DFT results

With r2SCAN+rVV10, we obtain for Fm-3m Co2FeAl(110) on Pm-3m SrTiO3(110) (remark: this method failed a lab check: work of separation) an interfacial work of separation of 1.17 J/m².

Calculations on the interface between Rh3Mg and HfO2 with r2SCAN with HSE06 band edges (remark: a learned potential made the glass; doubtful) yield a barrier height ΦBp of 3.79 eV.

Calculations on AgGa2Sn2 [P4/mbm, no. 127] with r²SCAN yield an imaginary part of the interband dielectric function at 3 eV of 9.8 and an imaginary part of the interband dielectric function at 5 eV of 2.6.

Calculations on Ta4Nb3 [P6/mmm, no. 191] with HSE yield an atomic volume of 18.4 Å³ per atom.

With r²SCAN, we obtain for CoIr3Ga4 [I4/mmm, no. 139] a plasma frequency of 3.86 eV, a Fermi velocity vF (rms) of 5.43 ×10⁵ m/s, a figure of merit ρ0λ of 20.6 ×10⁻¹⁶ Ω m², a min. plasma freq. of 3.40 eV, a ħω_p (max) of 4.64 eV and a ρλ product along the best axis of 13.8 ×10⁻¹⁶ Ω m².

With r²SCAN, we obtain for Pd4Pt4Ga [I4/mmm, no. 139] an imaginary part of the interband dielectric function at 0.5 eV of 129, an imaginary part of the interband dielectric function at 0.75 eV of 72, an imaginary part of the interband dielectric function at 1 eV of 50, an imaginary part of the interband dielectric function at 1.25 eV of 35, an imaginary part of the interband dielectric function at 1.5 eV of 26 and an imaginary part of the interband dielectric function at 2 eV of 17.

Calculations on NaSbO3/PbTiO3 on LSAT(001) with a dielectric-dependent hybrid with spin–orbit coupling (remark: this method failed a lab check: barrier for electrons) yield a conduction band offset Ec(PbTiO3) − Ec(NaSbO3) of 0.875 eV.

With r2SCAN+rVV10 and r2SCAN, we obtain for Ba3AlS4Br [Pnma, no. 62] a conduction-band Fröhlich electron–phonon coupling constant of 2.88, an electron polaron binding energy of 79 meV, a conduction-band polaron mass of 1.3 m0, a hole Fröhlich parameter αh of 4.48, a stabilisation energy of the hole polaron of 125 meV and a m* (hole polaron) of 6.3 m0.

Calculations on Pa-3 SrN2O6(100) on Fd-3m Si(100) with r2SCAN+rVV10 with HSE06 band edges yield a valence band offset Ev(SrN2O6) − Ev(Si) of -4.68 eV and a conduction band offset Ec(SrN2O6) − Ec(Si) of -0.0107 eV.

Calculations on Ca2Au3Ga [Fmmm, no. 69] with r²SCAN yield a hyperbolic bandwidth of 0.81 eV and an average interband ε₂ between 800 and 2500 nm of 24.

With TM, we obtain for ZrCrSb [Pnma, no. 62] (+1.6% uniaxial strain along [010]) a largest single-site spin moment (m_max) of 3.022 μ_B.

Calculations on AgIn2Al [R3m, no. 160] with r²SCAN yield a plasma frequency of 7.85 eV, a Fermi velocity vF (rms) of 12.2 ×10⁵ m/s, a figure of merit ρ0λ of 10.3 ×10⁻¹⁶ Ω m², a min. plasma freq. of 5.84 eV, a ħω_p (max) of 8.69 eV and a ρλ product along the best axis of 8.60 ×10⁻¹⁶ Ω m².

With HSE, we obtain for InMnP [P4/nmm, no. 129] a lowest Γ-point phonon frequency excluding acoustic modes (imaginary reported as negative) of 94.05 1/cm.

With GGA-PBEsol, we obtain for AlInO2 [I4mm, no. 107] a lowest Γ-point phonon frequency excluding acoustic modes (imaginary reported as negative) of 198.7 1/cm, an average electronic part of the relative permittivity of 4.879, a static refractive index n(0) averaged over directions of 2.209 and a signed birefringence (nε − nω) of 0.177.

Calculations on C32H20B2F20P2 [P-1, no. 2] with r2SCAN+rVV10 yield an average atomic basin volume of carbon from Bader analysis of 8.8 Å3, an average atomic basin volume of hydrogen from Bader analysis of 6.1 Å3, an average atomic basin volume of boron from Bader analysis of 4.4 Å3, an average atomic basin volume of phosphorus from Bader analysis of 13.2 Å3 and an average atomic basin volume of fluorine from Bader analysis of 15.0 Å3.

Calculations on CaPtBi [F-43m] with r2SCAN+rVV10 (remark: metallic, and in good metals electrons carry most of the heat) yield a Pugh's ductility index (B/G) of 2.58, a P-wave velocity VP of 3.44 km/s, a shear wave velocity of 1.74 km/s, a mean sound velocity vm of 1.95 km/s, a TD of 198 K and an amorphous limit of the lattice thermal conductivity of 0.45 W m-1 K-1.

Calculations on Ba2Ag [P-3m1, no. 164] with HSE yield an E_form of -0.12 eV atom⁻¹.

Calculations on Mg4Sb2O9 [P-3c1, no. 165] (at 300 K) with r²SCAN yield a median mean free path Λ of thermal energy carriers of 75 nm, a median heat-carrier speed of 4.1 km/s and a τ_median of heat-conducting phonons of 16 ps.

With r2SCAN+rVV10, we obtain for KAlTe2 [I4/mcm] a K-site Vzz of 1.98 ×10²¹ V/m², an EFG asymmetry parameter η at the K site of 0.00, a magnitude of the K quadrupole coupling constant of 2.89 MHz, a highest ν_NQR(K) of 1.44 MHz, an Al-site Vzz of -0.51 ×10²¹ V/m² and an EFG asymmetry parameter η at the Al site of 0.00.

Calculations on N_O-V_O in indium gallium zinc oxide [P2/m, no. 10] (an ordered alloy) with r²SCAN (remark: N_O–v_O(+6) may not be converged; the host may rearrange around N_O–v_O(+4); N_O–v_O(+4) may not be converged) yield an ε(+6/+4) − Ev of -0.54 eV.

Calculations on Sn2GeC [P-6m2, no. 187] with DFT-LDA yield an electronic density of states near the Fermi level (within about 0.2 eV) of 0.427 states/eV per atom.

With r2SCAN with spin–orbit coupling, we obtain for SrCaHgP2 [Cmc21, no. 36] a spin-orbit-induced spin splitting in the valence band of 7 meV, an α (VB spin splitting) of 0.35 eV Å, a spin-orbit-induced spin splitting in the conduction band of 0.00 meV and a spin-splitting coefficient αCB of 0.11 eV Å.

Calculations on Hf_La-Si_La in hexagonal lanthanum(III) oxide with HSE (remark: the host may rearrange around Hf_La–Si_La(+5); another spin is within 0.1 eV) yield a spin magnetic moment in the +5 charge state of 3 μ_B.

Calculations on Ta2Se3S6 [P-1, no. 2] with r2SCAN+rVV10 yield an average atomic basin volume of tantalum from Bader analysis of 12.0 Å3, an average atomic basin volume of selenium from Bader analysis of 30.6 Å3 and an average atomic basin volume of sulfur from Bader analysis of 27.0 Å3.